compound & symmetry & functional & calculated energy gap for one spin direction [eV] \\
\hline
Pu$_3$NaCs$_4$Br$_{12}$ & Im$\bar{3}$m, No. 229 & HSE06 & 5.44 \\
Ag$_{2}$CuF$_{6}$ & P2$_{1}$/c, No. 14 & HSE06 & 5.25 \\
AgNiSnS4 & Imma & HSE06 & 1.72 \\
Cs$_{3}$F$_{9}$Na$_{2}$Y & P$\bar{3}$m1, No. 164 & HSE06 & 9.35 \\
Li$_{4}$MnPu$_{3}$Se$_{8}$ & R$\bar{3}$m, No. 166 & HSE06 & 3.10 \\
Ag$_{3}$CrF$_{7}$ & Cmmm, No. 65 & HSE06 & 3.85 \\